Simulation summary

TiPt2Se5Te in Cm; rVV10; unit cell volume (18 atoms): 433.6 Å³